At the PBEsol+DMFT level, Co2FeGa2In2 (space group Fmmm) shows an electronic heat capacity coefficient of 26.215 mJ/(mol K²). At the PBEsol+DMFT level, TiVW2 (space group P4/mmm) shows an electronic heat capacity coefficient of 13.696 mJ/(mol K²). According to PBEsol+DMFT, CrN4Ta4W3 (space group I4mm) (+1.5% equibiaxial strain in (001)) (remark: doubtful: the k-mesh, or the interpolation on it, may be too coarse) has an electronic heat capacity coefficient of 8.26 mJ/(mol K²). At the PBEsol+DMFT level, Co6Ge4SiSn (space group P6/mmm) shows an electronic heat capacity coefficient of 10.68 mJ/(mol K²).